DFT results

| Crystal | Symmetry | Functional | Remark | Result |
|---|---|---|---|---|
| RbVO4H2 | Fdd2 | DFT-r2SCAN | - | unit-cell volume 942.7 Å³; number of formula units Z 8 |
| NaCl-type YP | - | DFT (LDA) | - | unit-cell volume (Z = 4) 171.4 Å³; volume per atom 21.43 Å³ |
| Sc3HfIr8 intermetallic | R3m | DFT-r2SCAN | - | unit-cell volume (hexagonal axes) 597.1 Å³; number of formula units Z 3 |
| Ge2Si7C | R3m | PET-OMat-S (machine-learned potential) | - | unit-cell volume (hexagonal axes) 572.1 Å³; number of atoms in the cell 30 |
| MoSTe | R3m | DFT (LDA) | - | unit-cell volume (hexagonal axes) 182.8 Å³; number of formula units Z 3 |
| SrMnAl6 intermetallic | P4/mmm | DFT (LDA) | - | unit-cell volume 150.4 Å³; number of atoms in the cell 8; volume per atom 18.80 Å³ |
| manganese iron germanide (MnFeGe2) | P4/mmm | DFT-PBEsol | - | unit-cell volume (4 atoms) 47.77 Å³ |
| calcium gold phosphide (CaAuP) | I-4m2 | DFT-HSE06 | - | unit-cell volume (12 atoms) 256.5 Å³ |
| manganese platinum oxide (Mn2PtO6) | P42/mnm | PBE+U | - | unit-cell volume 188.1 Å³; number of atoms in the cell 18; volume per atom 10.45 Å³ |
| strontium yttrium selenide (SrY4Se5) | R-3m | r2SCAN+rVV10 | - | unit-cell volume (hexagonal axes) 741.9 Å³; number of atoms in the cell 30 |
| Ca4As2HBr | R-3m | PET-OMAD-S (machine-learned potential) | - | unit-cell volume (hexagonal axes, 24 atoms) 592.0 Å³ |
| MgCd2Zn2O5 | Cm | DFT-PBEsol | - | unit-cell volume (20 atoms) 266.9 Å³ |
| vanadium gallium nitride (V2GaN) | R-3m | DFT-PBEsol | - | unit-cell volume (hexagonal axes, 12 atoms) 138.6 Å³; volume per atom 11.55 Å³ |
| scandium copper sulfide (ScCuS2) | P3m1 | PET-MAD-S 1.6 (machine-learned potential) | - | unit-cell volume (Z = 1) 72.69 Å³; volume per atom 18.17 Å³ |
| lithium copper nitride (Li13Cu2N5) | P6/mmm | DFT-r2SCAN | - | unit-cell volume 215.8 Å³; number of formula units Z 1; volume per atom 10.79 Å³ |
| strontium platinum tin silicide (Sr2Pt4SnSi3) | P-4m2 | DFT-r2SCAN | - | unit-cell volume 194.4 Å³; number of atoms in the cell 10; volume per atom 19.44 Å³ |
| tantalum germanide (Ta2Ge) | I4/mmm | DFT-PBEsol | - | unit-cell volume 100.3 Å³; number of atoms in the cell 6 |
| TlAsO4 | I-4 | DFT-HSE06 | - | unit-cell volume 235.6 Å³; number of atoms in the cell 12; volume per atom 19.63 Å³ |
| CaBaPI | R3m | ωB97X | - | unit-cell volume (hexagonal axes) 428.1 Å³; number of atoms in the cell 12; volume per atom 35.67 Å³ |
| barium vanadium sulfide (BaVS3) | P63/mmc | DFT-PBEsol | - | unit-cell volume (10 atoms) 209.2 Å³ |
| Zr2GeSiAsTe | P4/nmm | DFT-r2SCAN | - | unit-cell volume (Z = 2) 239.6 Å³ |
| rubidium tin oxide (Rb2SnO2) | P212121 | PET-OMat-S (machine-learned potential) | - | unit-cell volume (20 atoms) 510.8 Å³ |
| Ca3SrSiGeO8 | C2 | DFT-HSE06 | - | unit-cell volume 394.0 Å³; number of atoms in the cell 28; volume per atom 14.07 Å³ |
| Co2Pd2Fe3 intermetallic | I4mm | PET-OMat-S (machine-learned potential) | doubtful: it relaxed to a cell whose proportions differ from the given one's by over 8% | unit-cell volume 179.1 Å³; number of formula units Z 2; volume per atom 12.79 Å³ |
| Ta3Tc intermetallic | P4/nmm | DFT-r2SCAN | - | unit-cell volume 135.5 Å³; number of formula units Z 2 |
| Al2In2PAs3 | Pmm2 | DFT-PBEsol | - | unit-cell volume 197.5 Å³; number of formula units Z 1 |
| MgPb2S3 | P-3m1 | PET-MAD-S 1.6 (machine-learned potential) | - | unit-cell volume (Z = 1) 141.8 Å³ |
| PdNi3Ag2Sn2 intermetallic | Pm | SevenNet-0 (machine-learned potential) | - | unit-cell volume (Z = 1) 124.6 Å³ |
| LiBH4 | Pnma | PBE+D3 | - | unit-cell volume 191.0 Å³; number of formula units Z 4 |
| tetragonal SiS2 | I-42d | r2SCAN+rVV10 | - | unit-cell volume (12 atoms) 260.4 Å³ |
| β-AgI | P63mc | PET-OMAD-S+D3(BJ) (machine-learned potential) | - | unit-cell volume (4 atoms) 129.0 Å³; volume per atom 32.26 Å³ |
| PdK2F3Br | Amm2 | SevenNet-l3i5 (machine-learned potential) | - | unit-cell volume 301.2 Å³; number of atoms in the cell 14 |